Calculated properties

Within DFT (r2SCAN), HgCd3STe3 (R3m) is found to have a unit cell volume (hexagonal axes, 24 atoms) of 784.8 Å³.
Within DFT (r2SCAN), ZrNiSi (I4/mmm) is found to have a unit cell volume (Z = 4) of 180.9 Å³ and a volume per atom of 15.07 Å³.
Within PET-OMat-S (machine-learned potential), Sb (Pm-3m) is found to have a unit cell volume (1 atom) of 29.61 Å³.
Within DFT (r2SCAN), Pd8SbTe2 (C2/m) is found to have a cell volume V of 379.5 Å³ and a number of atoms in the cell of 22.